Computed values

trigonal Hf$_{2}$Ti$_{2}$O (P-3m1) was studied in PBEsol+DMFT, where its largest local d moment surviving at long times in the paramagnet equals 0.202 μB, its largest instantaneous d-shell magnetic moment equals 1.666 μB and its m*/m$_{band}$ equals 1.206.
monoclinic AgCdAlS$_{3}$ (Cm) was studied in r2SCAN+SOC, where its conduction-band effective mass equals 0.21 mₑ.
monoclinic RbNb$_{2}$PS$_{10}$ (Pc) was studied in r²SCAN, where its mean phonon frequency ⟨ω⟩ for Rb atoms equals 48 cm⁻¹, its mean phonon frequency ⟨ω⟩ for Nb atoms equals 233 cm⁻¹, its mean phonon frequency ⟨ω⟩ for P atoms equals 413 cm⁻¹ and its mean phonon frequency ⟨ω⟩ for S atoms equals 262 cm⁻¹.
Within r2SCAN+rVV10, monoclinic RbAgZrSeS$_{2}$ (P2$_{1}$/m) (remark: without LO-TO splitting) is found to have a highest-frequency Γ mode without LO–TO splitting of 313 cm⁻¹.
hexagonal CaIn$_{3}$ (P6$_{3}$/mmc) was studied in r²SCAN, where its absolute value of eQV_zz/h at the indium nucleus equals 75.2 MHz and its In NQR frequency ν$_{NQR}$ (highest line) equals 12.5 MHz.
tetragonal NiAg$_{6}$ (I4/mmm) was studied in r²SCAN, where its theoretical density equals 10.31 g cm⁻³.
Within r²SCAN, orthorhombic In$_{2}$Al$_{2}$B$_{3}$N$_{7}$ (Imm2) is found to have a computed E$_{g}$^dir of 1.982 eV.
Within r²SCAN, orthorhombic VMo (Cmmm) is found to have a V$_{zz}$ at the V nucleus of -0.52 ×10²¹ V/m², a quadrupole asymmetry parameter for vanadium of 0.27, an absolute value of eQV_zz/h at the vanadium nucleus of 0.654 MHz, a V NQR frequency ν$_{NQR}$ (highest line) of 0.139 MHz, a V$_{zz}$ at the Mo nucleus of -2.66 ×10²¹ V/m² and a quadrupole asymmetry parameter for molybdenum of 1.
trigonal RbAl(SeO$_{4}$)$_{2}$ (P-3m1) was studied in r²SCAN (remark: has imaginary modes; without LO-TO splitting), where its highest-frequency Γ mode without LO–TO splitting equals 1033 cm⁻¹.
Within r²SCAN, monoclinic Zr$_{14}$O$_{3}$N$_{13}$ (Pm) is found to have a total magnetic moment per atom of 0.00 μB per atom.
Within r2SCAN+rVV10, tetragonal Ra$_{2}$PoF$_{2}$ (I4/mmm) is found to have a conduction-band effective mass of 0.21 mₑ.
Within GGA-PBEsol, orthorhombic Zr$_{3}$Pd$_{4}$BiAs$_{3}$ (I222) (remark: doubtful) is found to have an ε$_{s}$ of 22.8.
tetragonal RbLiMgSe$_{2}$ (I-4m2) was studied in PET-OMAD-S (machine-learned potential), where its modulus of rigidity (Hill average) equals 13.73 GPa, its Hill Young's modulus E$_{H}$ equals 34.52 GPa, its C$_{11}$ equals 56.11 GPa, its C$_{12}$ equals 9.68 GPa, its C$_{13}$ equals 11.67 GPa and its C$_{33}$ equals 37.78 GPa.
Within LDA, InAl4Sb5 (I-4m2) is found to have a volume per atom of 29.7 A^3/atom.
Within r2SCAN+rVV10, monoclinic C$_{4}$H$_{6}$O$_{2}$N$_{2}$ (P2$_{1}$/c) is found to have an occupation n_2p per C atom of 2.3, a carbon 2p band centre (filled states only, valence band top at zero) of -5.61 eV, an occupation n_1s per H atom of 0.6, a hydrogen 1s band centre (filled states only, valence band top at zero) of -5.62 eV, an occupation n_2p per O atom of 4.7 and an oxygen 2p band centre (filled states only, valence band top at zero) of -2.77 eV.
orthorhombic Mo$_{2}$B$_{3}$ (Cmcm) was studied in r²SCAN, where its shortest B–B distance equals 1.77 Å and its d$_{NN}$(Mo–B) equals 2.26 Å.
Within r²SCAN, the (311) surface plane of orthorhombic K$_{2}$MgPb (Cmcm) is found to have a work function Φ of 2.67 eV.
orthorhombic Cd$_{3}$S$_{2}$Se (Immm) (under 1.5 GPa) was studied in LDA, where its density of electronic states g(E) within roughly 0.2 eV on either side of the Fermi level equals 0.197 states/eV per atom.
Within r²SCAN, rhombohedral RhIr$_{2}$Al$_{4}$ (R-3m) is found to have a volume per atom of 14.8 A^3/atom.
Within r²SCAN, Sc5PdCu4 (P4/mmm) is found to have an occupation n_3d per Sc atom of 1.9, a centre of gravity of the occupied Sc 3d states with respect to the Fermi energy of -1.99 eV, an occupation n_4d per Pd atom of 9.3, a centre of gravity of the occupied Pd 4d states with respect to the Fermi energy of -3.68 eV, an occupation n_3d per Cu atom of 9.7 and a centre of gravity of the occupied Cu 3d states with respect to the Fermi energy of -3.36 eV.
Within r2SCAN with HSE06's shift, a-Ge$_{36}$As$_{15}$Se$_{44}$S$_{5}$ (at.%) (remark: a learned potential made the glass; this method failed a lab check: Tauc gap, between like materials) is found to have a computed Tauc band gap of 1.05 eV.
TlInRe2O8 (P-3m1) was studied in r²SCAN, where its formation energy relative to the convex hull equals 143 meV per atom, its cohesion energy equals 5.10 eV per atom, its theoretical density equals 5.02 g cm⁻³ and its formation energy E$_{f}$ calculated with spin–orbit coupling (SOC) equals -1.544 eV per atom.
Within r²SCAN, Ti2W5 (R-3m) is found to have an occupation n_3d per Ti atom of 2.9, a centre of gravity of the occupied Ti 3d states with respect to the Fermi energy of -1.61 eV, an occupation n_5d per W atom of 5.0 and a centre of gravity of the occupied W 5d states with respect to the Fermi energy of -2.30 eV.
Within r2SCAN+rVV10, ZrTiO4 (P-421m) (+1% uniaxial strain along [001]) is found to have a volume per atom of 11.6 A^3/atom.
Within the study of doping limits (r2SCAN+rVV10, against HSE06's band edges), dehydroxylated pyrophyllite (Al2Si4O11) (P-1) is found to have an n-type doping limit (E$_{CBM}$ − E$_{F}$) of 1.60 eV and a p-type dopability limit above the valence band edge of 1.03 eV.
A lanthanum-for-yttrium substitution in rhombohedral Y$_{6}$SeO$_{12}$ (R-3) was studied in r2SCAN with HSE06 band edges (remark: further charges may be stable), where its (4−/0) CTL above the VBM equals 2.68 eV and its (4−/0) CTL below the CBM equals 1.23 eV.
tetragonal NiPd$_{3}$Au$_{4}$ (I4/mmm) was studied in r²SCAN, where its ρλ along the worst axis equals 18.5 ×10⁻¹⁶ Ω m².
CaScAlSiO6 (P21/c) was studied in r²SCAN, where its DOS effective mass m$_{d}$* of the conduction band equals 8.7 mₑ, its effective density of states for electrons at T = 300 K equals 6.4e+20 cm^-3, its ΔE to next CB equals 0.00 eV, its valence-band hole effective mass equals 6.1 mₑ, its density of states effective mass of holes equals 6.3 mₑ and its effective density of states in the valence band at 300 K equals 4e+20 cm^-3.
Within WC, the (110) surface plane of tetragonal Ba$_{3}$SrCa$_{2}$ (P4/mmm) (thickness t = 9.9 Å) is found to have a computed band gap of 0.00 eV.
monoclinic AuV$_{3}$O$_{9}$ (C2/c) was studied in r²SCAN, where its formation energy relative to the convex hull equals 46 meV per atom, its cohesion energy equals 5.29 eV per atom, its theoretical density equals 3.83 g cm⁻³ and its formation energy E$_{f}$ calculated with spin–orbit coupling (SOC) equals -1.991 eV per atom.
Within r2SCAN with HSE06's shift, amorphous Hf82Zr10Al8 oxide (remark: a learned potential made the glass) is found to have a computed Tauc band gap of 5.418 eV and a real part of the refractive index at 633 nm of 2.076.
Within r2SCAN+rVV10, monoclinic Rb$_{2}$OsBr$_{4}$Cl$_{2}$ (C2/m) is found to have a volume per atom of 29.7 A^3/atom.